r²SCAN predicts that tetragonal La-Pd-Ag-Sn compound LaPdAgSn2 [P4/nmm] has an imaginary part of the interband dielectric function at 3 eV of 11 and an imaginary part of the interband dielectric function at 5 eV of 7.6.

HSE gives rhombohedral AcSI [R-3m] a calculated single-layer band gap of 4.13 eV.

r2SCAN+rVV10 predicts that KSbCl4 [C2/c] has a m_h* (5° from a) of 0.57 m0, a hole effective mass at 5° from the normal to the ab plane of 4.5 m0 and a m_h* along b of 5.5 m0.

AM05 predicts that rhombohedral Au-Ni-Sn compound Au2Ni3Sn2 [R-3m] has a ΔH_f of -0.16 eV atom⁻¹.